With r2SCAN, we obtain for MoTaW2 (space group P4mm) a formation energy of -0.12 eV per atom. Calculations on Ni3P4Ru3Sc (space group Pm) with r2SCAN yield a formation energy of -0.79 eV per atom. With PBE, we obtain for Zr3Cu4Si6 (space group I4/mmm) a formation energy of -0.53 eV per atom. With r2SCAN, we obtain for InO3Ta (space group Fd-3m) a formation energy of -2.44 eV per atom. Calculations on CuGaSSe (space group Pmm2) with HSE06 yield a formation energy of -0.66 eV per atom. Calculations on CsRbNb2O6 (space group R3m) with r2SCAN yield a formation energy of -2.62 eV per atom. With PET-OMat-S (machine-learned potential), we obtain for CoGeNiSi (space group Pmc21) a formation energy of -0.37 eV per atom. Calculations on Cl2Se2Zr (space group C2/m) with r2SCAN+rVV10 yield a formation energy of -1.59 eV per atom. With r2SCAN+rVV10, we obtain for Ca3Sn4Te7 (space group R-3m) a formation energy of -0.94 eV per atom. With r2SCAN, we obtain for HgLiNa2 (space group F-43m) a formation energy of -0.14 eV per atom. Calculations on ClH2LiSr (space group P4mm) with r2SCAN yield a formation energy of -1.20 eV per atom. Calculations on GeLaRh (space group P213) with r2SCAN yield a formation energy of -0.96 eV per atom. As measured, Ca2Pb (Pnma) has a formation enthalpy of -51.5 kcal/mol (298 K). With PBEsol, we obtain for dicalcium plumbide (space group Fm-3m) a formation energy of -0.55 eV per atom. With r2SCAN, we obtain for B2CoFeIr4Zr2 (space group P4/mbm) a formation energy of -0.72 eV per atom. Measurements on Li2S (Fm-3m) find a formation enthalpy of -441.4 kJ/mol (298.15 K). Calculations on lithium sulphide (space group Pnma) with r2SCAN+rVV10 yield a formation energy of -1.46 eV per atom. With optB86b-vdW, we obtain for ordered W0.5Mo0.5Te2 (space group P-6m2) a formation energy of -0.15 eV per atom. Calculations on SnMo3Se2Te6 (space group Cm) with SevenNet-l3i5 (machine-learned potential) (remark: doubtful: it includes the strain energy of another functional's geometry) yield a formation energy of -0.22 eV per atom. With r2SCAN, we obtain for H3MgY2 (space group P4/nmm) a formation energy of -0.62 eV per atom. Calculations on TaTiC2 (space group P-6m2) with PBE yield a formation energy of -0.62 eV per atom. Calculations on As6GeRe3 (space group R-3m) with r2SCAN yield a formation energy of -0.13 eV per atom. With r2SCAN+rVV10, we obtain for B1 thorium monoantimonide a formation energy of -1.08 eV per atom. Calculations on Ru7Sb3Ti5 (space group R3m) with r2SCAN yield a formation energy of -0.65 eV per atom. Calculations on BeU2 (space group P6/mmm) with r2SCAN yield a formation energy of -0.03 eV per atom. Calculations on NpO3Ra (space group Imma) with PBE yield a formation energy of -2.90 eV per atom.